Simulation summary

At the r²SCAN level, cubic Cd₂MgYb (space group Fm3̄m) shows a colour CIELAB (L*) of 81, a colour CIELAB (a*) of -1, a colour CIELAB (b*) of -1 and a colour CIELAB (C*) of 1.
According to r²SCAN, tetragonal AuV₇ (space group I4/mmm) has a colour CIELAB (L*) of 80, a colour CIELAB (a*) of 5, a colour CIELAB (b*) of 2 and a colour CIELAB (C*) of 6.
At the r²SCAN level, orthorhombic In₈Sn₃Sr₃ (space group Immm) shows a colour CIELAB (L*) of 85, a colour CIELAB (a*) of -1, a colour CIELAB (b*) of -2 and a colour CIELAB (C*) of 2.
At the r²SCAN level, tetragonal Rh₅ScY₄ (space group P4/mmm) shows a colour CIELAB (L*) of 72, a colour CIELAB (a*) of 4, a colour CIELAB (b*) of 17 and a colour CIELAB (C*) of 17.
According to r²SCAN, tetragonal Ag₃La₄ (space group I4/mmm) has a colour CIELAB (L*) of 81, a colour CIELAB (a*) of 0.00, a colour CIELAB (b*) of 6 and a colour CIELAB (C*) of 6.
According to r²SCAN, orthorhombic BPt₈Y₂ (space group Amm2) has a colour CIELAB (L*) of 83, a colour CIELAB (a*) of 1, a colour CIELAB (b*) of 4 and a colour CIELAB (C*) of 4.
According to r²SCAN, monoclinic BaRhSn (space group C2/m) has a colour CIELAB (L*) of 75, a colour CIELAB (a*) of 1, a colour CIELAB (b*) of 7 and a colour CIELAB (C*) of 7.
According to r²SCAN, tetragonal In₃SnSr₂Zn₄ (space group P4̄m2) has a colour CIELAB (L*) of 80, a colour CIELAB (a*) of 2, a colour CIELAB (b*) of 0.00 and a colour CIELAB (C*) of 2.